DFT results

crystal; symmetry; theory; remark; net magnetic moment [μB/formula unit]
YAs3S6; R-3, no. 148; r2SCAN+rVV10; -; 0.00
Ba3GeTeF5; P-3m1, no. 164; r2SCAN+rVV10; -; 0.00
graţianite (Bi2MnS4); -; r²SCAN; -; 0.00
KNa2LaPd6B2; P6/mmm, no. 191; r²SCAN; -; 0.00
Zr2B2N; R-3m, no. 166; r²SCAN; -; 0.00
Rb6MnO4; P6_3mc, no. 186; r²SCAN; not the ground state; 5.00
Fe4CoAl2; R-3m; PBEsol+SOC; -; 7.46
FeCoAl2; I4_1/amd, no. 141; BEEF-vdW; -; 0.45
ZrCuSiAs-type LaZnAsO; -; r²SCAN; -; 0.00
TaFeNiAl; F-43m, no. 216; LDA+SOC; -; 0.00
FeNi3Al2; P-3m1, no. 164; r²SCAN; -; 0.00
ScMn4Be8; I4/mmm, no. 139; r²SCAN; -; 0.00
Y4Ge2BrCl3; P3m1, no. 156; HSEsol; -; 0.00
MnFe3Co2Ni2; C222, no. 21; PBEsol; "doubtful; another spin order may be lower"; 7.07
CaMo2Al20; Fd-3m, no. 227; r²SCAN; -; 0.00
Ca3CoCrO6; R-3c, no. 167; r²SCAN; another spin order may be lower; 1.00
Na5SnBi4; P4/mmm, no. 123; r2SCAN+rVV10; -; 0.00
AgYTe2; R-3m; HSE06; -; 0.00
Ag2VGaO4; C2/m, no. 12; PBEsol; -; 0.00
LiFeSnPbO6; R3; SCAN; "doubtful: the run may have ended in a false, metastable or unconverged electronic or spin state; another spin order may be lower"; 1.23
Mo3VSe8; P-6m2, no. 187; HSE06+D3(BJ); -; 1.00
Ga2TaN2; P6_3/mmc, no. 194; r2SCAN+rVV10; the magnetic order is undecided; 0.57
FeMn2Pd2Ni3; P2/m, no. 10; r2SCAN+rVV10; not the ground state; 13.87
Rb3Pu3VS8; R-3m; r2SCAN+rVV10; -; 16.00
RuIrCo; P3m1, no. 156; rSCAN; -; 0.00
CrPdAgAu; Pmmm, no. 47; optB86b-vdW; another spin order may be lower; 4.17
Co2Pd2Si; Cmmm, no. 65; PBEsol; another spin order may be lower; 2.63
Eu2Au4ZnGaIn2; C222, no. 21; HSE06; another spin order may be lower; 14.29
CrAlF6; Fm-3m, no. 225; LDA; other calculations of this phase find no net moment; 3.00
Ga2Si2O7; P2_1/c, no. 14; r2SCAN+rVV10; -; 0.00
CaPb3; Pm-3m, no. 221; PBE; -; 0.00
Co2AgGa2; P-3m1, no. 164; r²SCAN; another spin order may be lower; 2.68